We ran GGA-PBEsol on rhombohedral CdGa4P4Se [No. 160] (under +1.8% shear between [1-100] and [11-20]) and found that its lowest optical phonon at the zone centre (negative if imaginary) is 35.17 cm⁻¹.
When trigonal Bi2O2S [No. 164] is calculated with r²SCAN, the lowest optical phonon at the zone centre (negative if imaginary) is 65.44 cm⁻¹.
When InGa5P3Sb3 [P3m1] (-3% biaxial strain in the (11-20) plane) is calculated with PET-MAD-S 1.6 (machine-learned potential), the lowest optical phonon at the zone centre (negative if imaginary) is 25.06 cm⁻¹.
We ran GGA-PBEsol on monoclinic IrRhPt10 [No. 12] (+3% (001) biaxial strain) and found that its lowest optical phonon at the zone centre (negative if imaginary) is 79.40 cm⁻¹.
When cubic TiCu3 [No. 225] is calculated with r²SCAN, the lowest optical phonon at the zone centre (negative if imaginary) is 156.3 cm⁻¹.
We ran HSE on Rb5HBr3F [Cm] and found that its lowest optical phonon at the zone centre (negative if imaginary) is 27.28 cm⁻¹.
We ran HSE on tetragonal Ba2SeH2 [No. 139] and found that its lowest optical phonon at the zone centre (negative if imaginary) is 70.91 cm⁻¹.
We ran r²SCAN on 1T-PdSe2 and found that its lowest optical phonon at the zone centre (negative if imaginary) is 133.8 cm⁻¹.
When rhombohedral ordered ZnS0.2Te0.8 [No. 160] (under +2.25% shear between [11-20] and [0001]) is calculated with Stillinger-Weber (force field), the lowest optical phonon at the zone centre (negative if imaginary) is 36.60 cm⁻¹.
We ran r²SCAN on monoclinic ordered Mg0.75Cd0.25S0.25Se0.25Te0.5 [No. 8] and found that its lowest optical phonon at the zone centre (negative if imaginary) is 57.52 cm⁻¹, its mean electronic relative permittivity is 5.035 and its long-wavelength refractive index (mean over directions) is 2.244.
We ran GGA-PBEsol on rhombohedral ordered AgSn0.5Ge0.5Br3 [No. 146] (-4.5% [0001] uniaxial strain) and found that its lowest optical phonon at the zone centre (negative if imaginary) is 31.62 cm⁻¹.
When rhombohedral Ta2Cr3Mn [No. 166] (same cell size and shape as Ta2V3Mn) is calculated with HSE, the lowest optical phonon at the zone centre (negative if imaginary) is 82.12 cm⁻¹.
When orthorhombic VPd [No. 51] is calculated with MACE-MPA-0 (machine-learned potential), the lowest optical phonon at the zone centre (negative if imaginary) is 66.69 cm⁻¹.
We ran GGA-PBEsol on tetragonal Ta4V5 [No. 139] and found that its lowest optical phonon at the zone centre (negative if imaginary) is 84.84 cm⁻¹.
When monoclinic SiC [No. 12] (-2.4% [100] uniaxial strain) is calculated with PET-OMat-S (machine-learned potential), the lowest optical phonon at the zone centre (negative if imaginary) is 208.9 cm⁻¹.
When BiSBr [P21/m] (+1.6% biaxial strain in the (100) plane, other dimensions held) is calculated with HSE06+D3, the lowest optical phonon at the zone centre (negative if imaginary) is 36.06 cm⁻¹.
We ran MACE-MPA-0 (machine-learned potential) on rhombohedral MgLa2TiO6 [No. 148] and found that its lowest optical phonon at the zone centre (negative if imaginary) is -38.67 cm⁻¹.
When CaF2-type NiSi2 (+2.4% (111) biaxial strain) is calculated with GGA-PBEsol, the lowest optical phonon at the zone centre (negative if imaginary) is 278.1 cm⁻¹, the resistivity from phonons at 300 K (in the basal plane) is 11.24 μΩ cm, the resistivity from phonons at 300 K (along c) is 12.54 μΩ cm, the electron-phonon coupling constant λ is 0.301 and the electrons' mean free path at 300 K is 12.03 nm. As measured, unstrained NiSi2 (Fm-3m) has a resistivity of 50 μΩ cm.
We ran HSE on CuBO2 [C2/m] and found that its lowest optical phonon at the zone centre (negative if imaginary) is 115.7 cm⁻¹.
We ran PET-OMAD-S (machine-learned potential) on V6Au [R-3] and found that its lowest optical phonon at the zone centre (negative if imaginary) is 81.65 cm⁻¹.
We ran r²SCAN on trigonal ordered InP0.5As0.25Sb0.25 [No. 156] and found that its lowest optical phonon at the zone centre (negative if imaginary) is 31.86 cm⁻¹.
When rhombohedral SrAu2Zn [No. 166] is calculated with HSE, the lowest optical phonon at the zone centre (negative if imaginary) is 69.73 cm⁻¹.
We ran PET-OMAD-S (machine-learned potential) on AuGa2PSe2 [I-4m2] and found that its lowest optical phonon at the zone centre (negative if imaginary) is 19.52 cm⁻¹.
We ran HSE on CaRh3GaGe [P-6m2] and found that its lowest optical phonon at the zone centre (negative if imaginary) is 60.86 cm⁻¹.
When tetragonal HfNbTi2N4 [No. 139] is calculated with PET-OMAD-S (machine-learned potential), the lowest optical phonon at the zone centre (negative if imaginary) is -63.17 cm⁻¹.
When YCuAu2 [P4/mmm] is calculated with PET-OMAD-S (machine-learned potential), the lowest optical phonon at the zone centre (negative if imaginary) is 25.86 cm⁻¹.
When monoclinic GaBrI2 [No. 12] (at p = 3 GPa) is calculated with rVV10, the lowest optical phonon at the zone centre (negative if imaginary) is 27.34 cm⁻¹.
When trigonal ZnSnSe [No. 156] is calculated with GGA-PBEsol, the lowest optical phonon at the zone centre (negative if imaginary) is 58.36 cm⁻¹.
We ran SevenNet-0 (machine-learned potential) on rhombohedral NaLaBi2O6 [No. 146] and found that its lowest optical phonon at the zone centre (negative if imaginary) is 94.83 cm⁻¹.
When eta-AuSn4 [Ccce] (-0.8% uniaxial strain along [100]) is calculated with r²SCAN, the lowest optical phonon at the zone centre (negative if imaginary) is 33.25 cm⁻¹.
We ran GGA-PBEsol on Y2VAsO8 [I-4m2] and found that its lowest optical phonon at the zone centre (negative if imaginary) is 86.50 cm⁻¹, its mean electronic relative permittivity is 3.952, its mean lattice thermal conductivity at 300 K is 8.467 W/(m K), its lattice thermal conductivity across the c axis at 300 K is 7.340 W/(m K), its lattice thermal conductivity along the c axis at 300 K is 10.72 W/(m K) and its mean lattice thermal conductivity at 300 K with a single isotope of each element is 8.474 W/(m K).
When monoclinic RbTlI2O6 [No. 6] is calculated with GGA-PBEsol, the lowest optical phonon at the zone centre (negative if imaginary) is 22.49 cm⁻¹, the mean electronic relative permittivity is 4.508 and the long-wavelength refractive index (mean over directions) is 2.123.